crystal	space group	theory	result
orthorhombic TiW₃	Immm, no. 71	SevenNet-0 (machine-learned potential)	volume of the unit cell (Z = 2) 128.3 Å³
In2Ge2Ga2TeSe5	Amm2	PET-MAD-S 1.6 (machine-learned potential)	volume of the unit cell 572.0 Å³; number of formula units Z 2; volume per atom 23.84 Å³
monoclinic MoP₂O₇	P2₁, no. 4	r²SCAN	volume of the unit cell 279.0 Å³; number of formula units Z 2
cubic LiNbOsSn	F4̄3m, no. 216	HSE06	volume of the unit cell (Z = 4) 250.1 Å³; volume per atom 15.63 Å³
Zn2GaPN4	I-4	r²SCAN	volume of the unit cell 169.6 Å³; number of formula units Z 2
rhombohedral SrTaN₂	R3̄m, no. 166	r²SCAN	volume of the unit cell (hexagonal axes, Z = 3) 158.0 Å³; volume per atom 13.17 Å³
tetragonal In₂GaP₃	I4̄m2, no. 119	PBEsol	volume of the unit cell (12 atoms) 282.5 Å³; volume per atom 23.54 Å³
trigonal Hf₂Ni₄ZnGa	P3̄1m, no. 162	PBEsol	volume of the unit cell 332.3 Å³; number of formula units Z 3
monoclinic BiSbSeTe₂	P2₁/m, no. 11	MACE-MPA-0+D3(BJ) (machine-learned potential)	volume of the unit cell (10 atoms) 311.4 Å³
trigonal MgPd₃Ga₂	P3̄m1, no. 164	r²SCAN	volume of the unit cell 177.5 Å³; number of atoms in the cell 12
GeBiSb3Te7	P3m1	rev-vdW-DF2	volume of the unit cell 384.5 Å³; number of formula units Z 1
antiperovskite SnY₃C	-	r²SCAN	volume of the unit cell 116.7 Å³; number of atoms in the cell 5
Ir2Rh2Zn2AlIn	P-42m	r²SCAN	volume of the unit cell (16 atoms) 227.3 Å³
Ni3TeO6	R3	r2SCAN+U	volume of the unit cell (hexagonal axes, 30 atoms) 312.9 Å³
cubic MgAl	Pm3̄m, no. 221	MEAM (force field)	volume of the unit cell 39.77 Å³; number of formula units Z 1
Ce2IrGe	P21/m	MACE-MPA-0 (machine-learned potential)	volume of the unit cell 189.8 Å³; number of atoms in the cell 8
tetragonal RhPtAl₄	P4/mmm, no. 123	r²SCAN	volume of the unit cell (Z = 1) 100.9 Å³
monoclinic CaMg₂Sb₂	C2/m, no. 12	LDA	volume of the unit cell 266.8 Å³; number of formula units Z 2
orthorhombic Ni₃Sn₂Bi	Cmcm, no. 63	r²SCAN	volume of the unit cell (24 atoms) 424.4 Å³; volume per atom 17.68 Å³
La2ZrIrAs2O2	P-4m2	r²SCAN	volume of the unit cell 156.3 Å³; number of formula units Z 1
monoclinic CaLaLi₄Ge₄	C2/m, no. 12	PET-OMAD-S (machine-learned potential)	volume of the unit cell 395.3 Å³; number of atoms in the cell 20
trigonal SrO₂	P3₁21, no. 152	r2SCAN+rVV10	volume of the unit cell 135.6 Å³; number of formula units Z 3
orthorhombic Al₄NP₂As	Pmm2, no. 25	GFN1-xTB (tight binding)	volume of the unit cell 151.1 Å³; number of formula units Z 1; volume per atom 18.89 Å³
AlGa3S4F4	P3m1	PET-MAD-S 1.6+D3(BJ) (machine-learned potential)	volume of the unit cell 228.5 Å³; number of atoms in the cell 12; volume per atom 19.04 Å³